DFT results

compound  space group  method  mean electron effective mass [electron masses]
monoclinic MnGeO2  P21  r²SCAN+U+rVV10  0.76